crystal & space group & method & result \\
\hline
B2 ruthenium aluminide & - & DFT-PBEsol & conventional cell volume 26.47 Å³; number of formula units Z 1 \\
LiLa$_{2}$FeO$_{6}$ & C2/m & r2SCAN+U & unit-cell volume 225.4 Å³; number of formula units Z 2 \\
CeTiGe & I4/mmm & DFT-r2SCAN & unit cell volume 274.8 Å³; number of formula units Z 4; volume per atom 22.90 Å³ \\
PbAcCuS3 & Cmcm & DFT-r2SCAN & unit cell volume (24 atoms) 598.1 Å³ \\
full-Heusler Co2ZrGa & Fm-3m & DFT-PBE & cell volume V (16 atoms) 222.9 Å³ \\
NaLiTa$_{2}$S$_{4}$ & P$\bar{3}$m1 & PET-OMAD-S (machine-learned potential) & unit cell volume 130.6 Å³; number of formula units Z 1; volume per atom 16.33 Å³ \\
Cu$_{2}$GeSTe$_{2}$ & Imm2 & PET-OMat-S (machine-learned potential) & unit cell volume 292.4 Å³; number of atoms in the cell 12 \\
AuZnGa$_{2}$ & Cmcm & r2SCAN+SOC & unit-cell volume 276.5 Å³; number of formula units Z 4 \\